Simulation summary

- hexagonal CdS (#186), p-type transport: r2SCAN with spin–orbit coupling maximum power factor per unit relaxation time (PF/τ) at room temperature 10 ×10¹⁰ W/(m K² s), maximum power factor per unit relaxation time (PF/τ) at 600 K 26 ×10¹⁰ W/(m K² s), maximum power factor per unit relaxation time (PF/τ) at 900 K 46 ×10¹⁰ W/(m K² s)
- hexagonal LiMnO4·3H2O (#186), n-type carriers: r2SCAN with spin–orbit coupling (remark: The electrons are so heavy that they may hop rather than move in bands, which the calculation assumes) maximum power factor per unit relaxation time (PF/τ) at room temperature 10 ×10¹⁰ W/(m K² s), maximum power factor per unit relaxation time (PF/τ) at 600 K 9.3 ×10¹⁰ W/(m K² s), maximum power factor per unit relaxation time (PF/τ) at 900 K 7.6 ×10¹⁰ W/(m K² s)
- Mg5Si2O8F2 (P21/c), holes: HSE06 with spin–orbit coupling maximum power factor per unit relaxation time (PF/τ) at room temperature 9.1 ×10¹⁰ W/(m K² s), maximum power factor per unit relaxation time (PF/τ) at 600 K 12 ×10¹⁰ W/(m K² s), maximum power factor per unit relaxation time (PF/τ) at 900 K 14 ×10¹⁰ W/(m K² s)
- Ba3CaNb2O9 (P-3m1), electrons: HSE06 with spin–orbit coupling maximum power factor per unit relaxation time (PF/τ) at room temperature 26 ×10¹⁰ W/(m K² s), maximum power factor per unit relaxation time (PF/τ) at 600 K 60 ×10¹⁰ W/(m K² s), maximum power factor per unit relaxation time (PF/τ) at 900 K 84 ×10¹⁰ W/(m K² s)
- hexagonal CaCdSn (#189), n-type carriers: HSE06 with spin–orbit coupling maximum power factor per unit relaxation time (PF/τ) for Seebeck magnitudes ≥ 100 μV/K at 900 K 66 ×10¹⁰ W/(m K² s)
- CuCl (Pa-3), electrons: r2SCAN with spin–orbit coupling (remark: The undoped crystal's own electrons and holes change the coefficient by 10 μV/K or more up to 10¹⁸ per cm³ at 900 K, and the second set's often at heavier doping and lower temperature too. Those values hang on the gap, and on giving electrons and holes the same relaxation time. r2SCAN usually makes a gap too narrow. HSE06 gives these bands a gap of 2.13 eV) maximum power factor per unit relaxation time (PF/τ) at room temperature 2.1 ×10¹⁰ W/(m K² s), maximum power factor per unit relaxation time (PF/τ) at 600 K 5.9 ×10¹⁰ W/(m K² s), maximum power factor per unit relaxation time (PF/τ) at 900 K 11 ×10¹⁰ W/(m K² s)
- MgZrN2 (Pnma), electrons: r2SCAN with spin–orbit coupling maximum power factor per unit relaxation time (PF/τ) at room temperature 7.2 ×10¹⁰ W/(m K² s), maximum power factor per unit relaxation time (PF/τ) at 600 K 17 ×10¹⁰ W/(m K² s), maximum power factor per unit relaxation time (PF/τ) at 900 K 29 ×10¹⁰ W/(m K² s)
- orthorhombic LiAlB14 (#74), n-type carriers: HSE06 with spin–orbit coupling maximum power factor per unit relaxation time (PF/τ) at room temperature 6.2 ×10¹⁰ W/(m K² s), maximum power factor per unit relaxation time (PF/τ) at 600 K 17 ×10¹⁰ W/(m K² s), maximum power factor per unit relaxation time (PF/τ) at 900 K 29 ×10¹⁰ W/(m K² s)